Computed values

According to r²SCAN+rVV10, Ba2MnZrS5 in Cmc21 has an average QTAIM charge of Ba of 1.48 e, an average QTAIM charge of Mn of 1.17 e, an average QTAIM charge of Zr of 2.20 e and an average QTAIM charge of S of -1.27 e.